Computed values

GaIn2Cu3O6 [C2/m] was studied in r2SCAN+U, where its cell volume equals 305.3 Å³ and its number of atoms in the cell equals 24.
CuV [P21/m] was studied in DFT (PBEsol), where its cell volume equals 48.25 Å³, its number of formula units Z equals 2 and its volume per atom equals 12.06 Å³.
BiAs2SbSe2Te4 [Pm] was studied in rev-vdW-DF2, where its unit cell volume (20 atoms) equals 580.7 Å³.
Within DFT (PBEsol), beta-gallium sesquioxide [C2/m] is found to have a unit cell volume of 211.6 Å³, a number of formula units Z of 4 and a volume per atom of 10.58 Å³.
SrAgAuGe [Pmmn] was studied in r2SCAN meta-GGA, where its unit-cell volume equals 1487 Å³ and its number of formula units Z equals 16.
MnOF [Pm] was studied in r2SCAN+U, where its unit-cell volume equals 200.7 Å³ and its number of atoms in the cell equals 18.
ZnYAsO [P4/nmm] was studied in HSE06 hybrid DFT, where its volume of the unit cell equals 138.3 Å³ and its number of formula units Z equals 2.
NaPo [P63/mmc] was studied in r2SCAN+rVV10, where its cell volume equals 137.9 Å³ and its number of formula units Z equals 2.
Ga2AsSb [P-4m2] was studied in PET-MAD-S 1.6 (machine-learned potential), where its cell volume equals 84.68 Å³ and its number of formula units Z equals 1.
Within r2SCAN meta-GGA, Zn2AuMgSe4 [I-42m] is found to have a conventional cell volume of 387.8 Å³, a number of atoms in the cell of 16 and a volume per atom of 24.24 Å³.
Within PET-MAD-S 1.6+D3(BJ) (machine-learned potential), C6H6N2O4S [Cc] is found to have a volume of the unit cell of 756.4 Å³ and a number of atoms in the cell of 76.
Within DFT (PBEsol), Au3Te6BrCl2 [P1] is found to have a unit cell volume of 339.4 Å³ and a number of formula units Z of 1.